First-principles data

C3Si7 (Imm2) / PBEsol / unit cell volume 269.4 Å³ / number of formula units Z 2 / volume per atom 13.47 Å³